Crystal & Symmetry & Case & Functional & Result \\
\hline
DyCuS2 & Pnma & - & r2SCAN & one-dimensional r.m.s. amplitude of vibration of dysprosium atoms at 0 K 0.035 Å; one-dimensional r.m.s. amplitude of vibration of copper atoms at 0 K 0.055 Å; one-dimensional r.m.s. amplitude of vibration of sulfur atoms at 0 K 0.050 Å \\
tetragonal FePt(001)/tetragonal ZnGa$_{2}$Se$_{4}$(100) junction & - & - & r²SCAN+rVV10 & minimum interfacial distance 2.44 Å; interfacial dipole -1.33 eV \\
tetragonal Sr$_{2}$MgPt$_{4}$Si$_{3}$ & P-4m2 & - & r2SCAN & B$_{0}$ 116 GPa \\
monoclinic BiNb$_{3}$O$_{9}$ & P2$_{1}$/m & electrons as charge carriers & r²SCAN + SOC & Seebeck coefficient S at T = 300 K and doping concentration 1e+18 cm⁻³ -599 μV K⁻¹; Seebeck coefficient S at T = 300 K and doping concentration 1e+19 cm⁻³ -403 μV K⁻¹; Seebeck coefficient S at T = 300 K and doping concentration 1e+20 cm⁻³ -219 μV K⁻¹; Seebeck coefficient S at T = 300 K and doping concentration 1e+21 cm⁻³ -79 μV K⁻¹ \\
rhombohedral Li$_{2}$CaPuO$_{6}$ & R-3 & - & r²SCAN shifted to the HSE06 gap + SOC & calculated energy difference ΔE (absorption onset minus band gap) 0.02 eV; direct optical absorption onset E$_{onset}$ at 10 μm⁻¹ 2.24 eV; coefficient of direct absorption for 589 nm light 0.00 per μm; ideal solar cell efficiency for a 0.5 μm thick absorber with direct absorption only 16.5 % \\
ScGa2AlN4 & P3m1 & -3% biaxial strain in the (0001) plane & r2SCAN & a-axis lattice constant 3.144 Å; c-axis length 10.68 Å; volumetric mass density 4.856 g/cm^3; mean nearest-neighbor separation 1.923 Å; shortest N–neighbor distance in the first coordination shell 1.872 Å; maximum first-shell bond length around nitrogen 2.135 Å \\
Y3ScO6 & Cmc21 & (100) surface, ending in Y over 2 O & r2SCAN & depth of empty surface states below the conduction band minimum 1.63 eV; mean tensile surface stress (τ$_{11}$ + τ$_{22}$)/2 0.4 N/m \\
orthorhombic Gd$_{3}$Pt & Pnma & - & r2SCAN & mean atomic volume 29 Å3/atom \\